crystal & space group & system & method & remark & result \\
\hline
Ag$_2$Ir$_3$O$_8$ & C2/m & - & DFT (r2SCAN) & - & atomic volume 13.1 Å3/atom \\
V4MoFe & P4/mmm & - & DFT (r2SCAN) & - & maximum spin moment within an atomic sphere 2.24 μB \\
Ba3Sb2O6 & P-1 & electrons & r2SCAN + spin-orbit coupling & - & Seebeck coefficient S at T = 300 K and doping concentration 1e+18 cm⁻³ -652 uV/K; Seebeck coefficient S at T = 300 K and doping concentration 1e+19 cm⁻³ -454 uV/K; Seebeck coefficient S at T = 300 K and doping concentration 1e+20 cm⁻³ -256 uV/K; Seebeck coefficient S at T = 300 K and doping concentration 1e+21 cm⁻³ -61 uV/K \\
Sc on 3C-SiC(001) & - & - & r2SCAN with HSE06 band edges & this method failed its lab check & electron Schottky barrier 0.19 eV; hole Schottky barrier 2.04 eV \\
Ag$_2$NiPdO$_4$ & P2/m & at T = 600 K & r2SCAN+U & - & median mean free path of heat-carrying phonons 16 nm; median group velocity of heat-carrying phonons 3.0 km s⁻¹; median lifetime of heat-carrying phonons 5.0 ps \\
YTiSbO$_6$ & P312 & - & DFT (r2SCAN) & - & G 75 GPa; E 195 GPa \\
RuPS & P2$_1$/c & holes & r2SCAN + spin-orbit coupling & The undoped crystal's own electrons and holes change the coefficient by 10 μV/K or more up to 10¹⁸ per cm³ at 600 K and up to 10¹⁹ at 900 K, and the second set's often at heavier doping and lower temperature too. Those values hang on the gap, and on giving electrons and holes the same relaxation time. r2SCAN usually makes a gap too narrow. HSE06 gives these bands a gap of 1.23 eV & Seebeck coefficient S at T = 600 K and doping concentration 1e+18 cm⁻³ 588 uV/K; Seebeck coefficient S at T = 600 K and doping concentration 1e+19 cm⁻³ 456 uV/K; Seebeck coefficient S at T = 600 K and doping concentration 1e+20 cm⁻³ 270 uV/K; Seebeck coefficient S at T = 600 K and doping concentration 1e+21 cm⁻³ 133 uV/K \\
Zr2TaNbGe2 & Immm & -1.2% biaxial strain in the (001) plane & BEEF-vdW & - & computed band gap 0.00 eV \\